LaNiIrSnP (P4/nmm) by DFT (r2SCAN) → formation energy relative to the convex hull 39 meV per atom, cohesion energy 5.35 eV per atom, DOS at E$_F$ 0.37 per eV per atom, unenhanced Sommerfeld coefficient γ 4.40 mJ/(mol K²), density 9.98 g/cm³, SOC-corrected formation energy -0.870 eV per atom
CsH2PO4 (P21) by DFT (r2SCAN) → C$_V$ at 50 K 44.0 J/(mol K), C$_V$ at 100 K 64.8 J/(mol K), C$_V$ at 200 K 90.4 J/(mol K), C$_V$ at 298 K 112.0 J/(mol K), C$_V$ at 600 K 152.8 J/(mol K), C$_V$ at 1000 K 174.4 J/(mol K)